First-principles data

| formula | symmetry | system | functional | remark | result |
|---|---|---|---|---|---|
| K2InSn2Cl7 | Imm2, orthorhombic | - | r2SCAN+rVV10 | - | energy above hull 119 meV/atom; cohesive energy 3.19 eV/atom; density 2.81 g/cm³; formation energy with spin-orbit coupling -1.464 eV/atom |
| beta-Mg3As2 | - | H_i | the study of a defect in HSE06 (with r2SCAN+rVV10's lattice and size correction) | - | defect's donor level by HSE06, below the conduction-band bottom 0.89 eV; defect's acceptor level by HSE06, above the valence-band top 0.63 eV; defect's deepest level by HSE06, from the nearer band edge 0.63 eV; formation energy of interstitial H⁺ at the valence-band top, from H2 gas, by HSE06 1.29 eV |
| NaGdTeS | R3m, rhombohedral | - | r2SCAN+rVV10 | - | distance to the next valence band of its spin 0.00 eV |
| SmMgTl | P-62m, hexagonal | - | DFT (r2SCAN) | metallic, and in good metals electrons carry most of the heat | bulk over shear modulus 1.38; longitudinal sound speed 3.77 km/s; transverse sound speed 2.29 km/s; mean sound speed 2.53 km/s; Debye temperature 253 K; minimum lattice thermal conductivity 0.53 W/(m K) |
| C2/c GdNbO4(110) on F-43m CdTe(110) | - | - | r2SCAN+rVV10 | - | work of separation 0.45 J/m²; shortest distance across 2.31 Å; interface dipole -1.20 eV |
| LaYNi2Si4 | Amm2, orthorhombic | - | DFT (r2SCAN) | - | shear modulus 72.4 GPa; Young's modulus 181 GPa; Poisson ratio 0.25; density 5.56 g/cm³; hydrostatic bulk modulus 121 GPa; universal anisotropy index 0.21 |
| Sr2V0.5Ti0.5O4 | I4/mmm | random alloy | r2SCAN+U | - | mean sizes of spin moments in atomic spheres (V) 0.77 μB |
| Bi6TiV2O16 | C2 | - | DFT (r2SCAN) | - | largest clamped film e31f 1.10 C/m²; largest harvesting figure 3.0 GPa |
| Mg2RhSi2 | P4/mbm, tetragonal | - | DFT (r2SCAN) | - | colour CIELAB (L*) 74; colour CIELAB (a*) 1; colour CIELAB (b*) -1; colour CIELAB (C*) 1 |
| Fd-3m LiGa(110) on Fd-3m PrPt2(110) | - | - | r2SCAN+rVV10 | - | work of separation 2.56 J/m²; shortest distance across 2.42 Å; contact potential 0.41 eV |
| La2CuAu | P21/m, monoclinic | - | DFT (r2SCAN) | - | daylight through a 10 nm film 42 %; width of hyperbolic range 0.00 eV; mean interband ε2 from 800 to 2500 nm 42 |
| W4IrPtNi2Al8 | Fmm2 | - | DFT-PBEsol | - | density of states within about 0.4 eV of the Fermi level 0.488 states/eV per atom |
| Lu4CS3 | I4/mmm | on the lattice of Sc4CS3 | DFT (r2SCAN) | - | mean distance to the nearest neighbour 2.463 Å; mean distance from the Lu site to its first shell of neighbours 2.519 Å |
| Ca2BeMnO5 | Cmc21 | - | hybrid DFT (HSE06) | - | calculated least direct gap 3.35 eV |
| Zn3HgW2O8 | P1 | -1.2% uniaxial strain along [001] | DFT (r2SCAN) | - | energy relative to the unstrained cell 0.363 meV/atom; uniaxial stress, positive in tension -0.690 GPa |
| Mg2In | Pmmn | - | DFT (r2SCAN) | - | bulk modulus 46 GPa |
| In4Se5S3 | Cm, monoclinic | Cm order with 40% unlike pairs | rVV10 | - | formation energy -0.40 eV per atom |
| RaMn(CO3)F2 | P63/m | - | r2SCAN+U | - | field gradient Vzz (C) 3.09 ×10²¹ V/m²; field gradient's asymmetry (C) 0.00; field gradient Vzz (O) 11.3 ×10²¹ V/m²; field gradient's asymmetry (O) 0.73; quadrupole coupling size (O) 7.01 MHz; highest NQR line (O) 1.94 MHz |
| 2-MnP4 | P-1 | (010) surface, ending in P over P and Mn, from the bulk band edges | hybrid DFT (HSE06) | - | surface electron affinity 4.24 eV |
| Y2Ir3Cu | R-3m, rhombohedral | - | DFT-PBEsol | - | formation energy -0.65 eV per atom |
| Sr5B4TeO14 | P4/mnc | - | DFT (r2SCAN) | - | electron mass (in the ab plane) 1.0 m_e; electron mass (along c) 0.88 m_e |
| A15 Ta3Au | Pm-3n, cubic | Bi_Ta, 1 in 24 | DFT (r2SCAN) | - | density of states within about 0.4 eV of the Fermi level 0.921 states/eV per atom |
| Ti2Nb | Pmmn | - | DFT (r2SCAN) | - | net magnetic moment 0.00 μB per atom |
| Rb5InPb8 | R-3m, rhombohedral | - | r2SCAN with spin–orbit coupling | The undoped crystal's own electrons and holes change the coefficient by 10 μV/K or more up to 10¹⁹ per cm³ at 600 K and up to 10²⁰ at 900 K, and the second set's often at heavier doping and lower temperature too. Those values hang on the gap, and on giving electrons and holes the same relaxation time. r2SCAN usually makes a gap too narrow. HSE06 gives these bands a gap of 0.50 eV | undoped Seebeck coefficient with scattering by density of states (300 K) -369 μV/K; undoped Seebeck coefficient with scattering by density of states (600 K) -92 μV/K |
| ScBiS3 | R3c, rhombohedral | +1.6% uniaxial strain along [1-100], other dimensions held | hybrid DFT (HSE06) | - | lowest optical phonon at the zone centre (negative if imaginary) 41.55 cm⁻¹ |
| ScRhF6 | R-3, rhombohedral | mobile electrons | HSE06 with spin–orbit coupling | - | highest power factor over relaxation time (300 K) 37 ×10¹⁰ W/(m K² s); highest power factor over relaxation time (600 K) 57 ×10¹⁰ W/(m K² s); highest power factor over relaxation time (900 K) 63 ×10¹⁰ W/(m K² s) |
| Lu3TaO7 | C2221, orthorhombic | mobile electrons | r2SCAN with spin–orbit coupling | - | highest power factor over relaxation time (300 K) 10 ×10¹⁰ W/(m K² s); highest power factor over relaxation time (600 K) 21 ×10¹⁰ W/(m K² s); highest power factor over relaxation time (900 K) 24 ×10¹⁰ W/(m K² s) |
| Li2SnTe3 | Cc, monoclinic | - | DFT (r2SCAN) | - | formation energy -0.69 eV per atom |
| AlB2-type ScB2 | P6/mmm | - | DFT-PBEsol | - | density of states within about 0.4 eV of the Fermi level 0.295 states/eV per atom; Drude plasma energy (mean over directions) 5.672 eV; Drude plasma energy (in the basal plane) 5.801 eV; Drude plasma energy (along c) 5.402 eV; resistivity times mean free path, ρλ (mean over directions) 9.655 10⁻¹⁶ Ω m²; resistivity times mean free path, ρλ (in the basal plane) 9.115 10⁻¹⁶ Ω m² |
| Ca6Ge2O | Fm-3m, cubic | - | DFT (r2SCAN) | has imaginary modes | most imaginary phonon frequency -71 cm-1; highest phonon frequency 382 cm-1; highest longitudinal phonon frequency at gamma 382 cm-1 |
| SrCaZnN2 | I4mm, tetragonal | - | r2SCAN shifted to the HSE06 gap | - | refractive index at 589 nm (across c) 2.34; refractive index at 589 nm (along c) 3.17 |
| Ba2ZnSb2 | Ibam, orthorhombic | hole carriers | HSE06 with spin–orbit coupling | - | highest power factor over relaxation time (300 K) 6.0 ×10¹⁰ W/(m K² s); highest power factor over relaxation time (600 K) 18 ×10¹⁰ W/(m K² s); highest power factor over relaxation time (900 K) 32 ×10¹⁰ W/(m K² s) |